Calculations on wurtzite HgS [P6_3mc] with DFT-LDA yield a cell volume V (Z = 2) of 98.59 Å³.
Calculations on Cs4Bi2CuCl12 [C2/m] with r²SCAN+rVV10 yield a cell volume V of 1155 Å³, a number of formula units Z of 2 and a volume per atom of 30.39 Å³.
Calculations on AuGaTe2 [Ibam] with DFT (r2SCAN) yield a cell volume V of 488.0 Å³ and a number of formula units Z of 4.
With DFT (PBE), we obtain for ordered Mg0.5Zn0.5O [Cm] (remark: doubtful: the cell isn't fully relaxed) a cell volume V (16 atoms) of 200.4 Å³.